First-principles data

compound; space group; system; theory; longitudinal modulus, as AMSET was given it [GPa]
CdSb₂; P2₁/c; -; strained cells' stresses (r2SCAN+rVV10); 59
Y₃Au₃BiSb₃; R3c; temperature: 300, bands: hse06, carriers: holes, doping: 19; strained cells' stresses (r2SCAN+rVV10); 146
BiInTe; Pnma; temperature: 600, bands: hse06, carriers: electrons, doping: 19; strained cells' stresses (r2SCAN); 38
BaPo; Fm-3m; -; strained cells' stresses (r2SCAN); 49
Bi2OF4; C2/c; -; strained cells' stresses (r2SCAN); 94
Ca₄SbBr₅; I4₁/amd; temperature: 300, bands: hse06, carriers: holes, doping: 19; strained cells' stresses (r2SCAN+rVV10); 46
K₂AgP; Cmcm; -; strained cells' stresses (r2SCAN); 43